- rhombohedral GeSe (R3m): DFT-PBEsol unit cell volume (hexagonal axes) 131.4 Å³, number of atoms in the cell 6, volume per atom 21.90 Å³
- monoclinic Cl6 Sr2 V1 (P2<sub>1</sub>/c): DFT-r2SCAN unit cell volume 455.4 Å³, number of formula units Z 2
- monoclinic Br6 Sr1 Ti1 Tl1 (Cc): r2SCAN+U+rVV10 unit cell volume 1097 Å³, number of atoms in the cell 36, volume per atom 30.47 Å³
- rhombohedral Pb2 Se1 Te1 (R-3m): PET-OMat-S (machine-learned potential) unit cell volume (hexagonal axes) 391.4 Å³, number of formula units Z 3, volume per atom 32.62 Å³
- monoclinic Al1 Cu1 S1 Se1 (Cc): Hartree-Fock unit cell volume (16 atoms) 366.6 Å³, volume per atom 22.91 Å³
- trigonal Au1 C2 Nb2 S1 Ta1 (P3m1): DFT-r2SCAN unit cell volume 100.2 Å³, number of atoms in the cell 7, volume per atom 14.31 Å³
- Ti2FeIr2PtAl2 (P-4m2): DFT-r2SCAN unit cell volume 111.9 Å³, number of atoms in the cell 8
- BaRuN3 (Pmc21): PET-OMAD-S (machine-learned potential) unit cell volume (Z = 2) 185.9 Å³
- NaPuCO5 (P63/mmc): DFT-r2SCAN unit cell volume (16 atoms) 203.9 Å³
- monoclinic Na1 S4 Sn2 Y1 (P2/m): PET-MAD-S 1.6 (machine-learned potential) unit cell volume (8 atoms) 188.8 Å³, volume per atom 23.60 Å³
- triclinic Al1 Au7 (P-1): PET-MAD-S 1.6 (machine-learned potential) (remark: doubtful) unit cell volume (8 atoms) 139.7 Å³
- cubic perovskite caesium cadmium fluoride: DFT-r2SCAN unit cell volume 90.37 Å³, number of atoms in the cell 5
- orthorhombic Cd1 Pb2 S3 (Immm): SevenNet-l3i5 (machine-learned potential) unit cell volume 299.3 Å³, number of formula units Z 2
- orthorhombic Hf2 K1 S4 (Pmmn): DFT-r2SCAN unit cell volume 709.5 Å³, number of formula units Z 4
- LiTaS3 (R3c): DFT-PBEsol unit cell volume (hexagonal axes) 554.9 Å³, number of formula units Z 6
- ZrPbO4 (I-4m2): rSCAN unit cell volume (12 atoms) 182.9 Å³
- Nb4Co3Ir (Pm): DFT-PBEsol (remark: doubtful: it relaxed to a cell whose proportions differ from the given one's by over 8%) unit cell volume (Z = 1) 115.3 Å³
- orthorhombic Ga2 Mg2 N1 P1 (Imma): DFT-PBEsol unit cell volume (24 atoms) 389.8 Å³
- monoclinic ordered Ga<sub>0.5</sub>Al<sub>0.5</sub>Sb (Pm): CHGNet 0.3.0 (machine-learned potential) unit cell volume 358.0 Å³, number of atoms in the cell 12
- tetragonal Au1 Cu1 Zn2 (P4/mmm): DFT-r2SCAN unit cell volume (4 atoms) 56.52 Å³
- cubic Ca6 Ga2 O1 (Fm-3m): HISS unit cell volume 945.1 Å³, number of formula units Z 4
- rhombohedral Ga3 In2 N5 (R3m): DFT-r2SCAN unit cell volume (hexagonal axes) 392.4 Å³, number of formula units Z 3
- hexagonal Ba1 Li1 P1 (P-6m2): DFT-PBEsol unit cell volume (3 atoms) 73.18 Å³
- MgTiAgTl (F-43m): DFT-PBE unit cell volume (Z = 4) 314.8 Å³
- TiZr4 (R-3m): PET-OMat-S (machine-learned potential) unit cell volume (hexagonal axes) 326.6 Å³, number of formula units Z 3
- tetragonal B2 Fe5 Ti2 V1 (P4/mbm): DFT-r2SCAN unit cell volume 207.0 Å³, number of formula units Z 2
- monoclinic Na1 O5 Ta1 Ti1 (P2<sub>1</sub>/m): DFT-r2SCAN unit cell volume 219.8 Å³, number of atoms in the cell 16, volume per atom 13.74 Å³
- trigonal As1 Be1 H1 Mg1 (P3m1): rSCAN unit cell volume (4 atoms) 51.93 Å³, volume per atom 12.98 Å³
- trigonal B1 In1 N2 (P3m1): MACE-MPA-0 (machine-learned potential) unit cell volume (4 atoms) 42.49 Å³
- orthorhombic Ge2 Pd1 (Pnnm): DFT-PBEsol unit cell volume 103.6 Å³, number of formula units Z 2
- monoclinic Ca1 O5 Pb1 V1 (C2/m): PBE+U unit cell volume 458.2 Å³, number of formula units Z 4
- CuAu-type IrNb: PW91 unit cell volume 32.03 Å³, number of atoms in the cell 2, volume per atom 16.02 Å³